evGW0@PBEsol run on Ga4In2PAs5 in Pmm2, no. 25, -3.6% uniaxial strain along [001], other dimensions held finished: computed minimum direct band gap = 1.191 eV
GW (G₀W₀@PBE) run on Zn7S2Te5 in R3m finished: computed minimum direct band gap = 1.260 eV